When CuTaS3 (space group #62) is calculated with r²SCAN, the Cv(50 K) is 27.0 J/(mol K), the Cv(100 K) is 61.0 J/(mol K), the Cv(200 K) is 98.5 J/(mol K), the Cv(298 K) is 111.0 J/(mol K), the Cv(600 K) is 121.0 J/(mol K) and the Cv(1000 K) is 123.5 J/(mol K). When Pr2Sn2O7 (space group Fd-3m) is calculated with r²SCAN, the Cv(50 K) is 34 J/(mol K), the Cv(100 K) is 92 J/(mol K), the Cv(200 K) is 174 J/(mol K), the Cv(298 K) is 216 J/(mol K), the Cv(600 K) is 256 J/(mol K) and the Cv(1000 K) is 267 J/(mol K).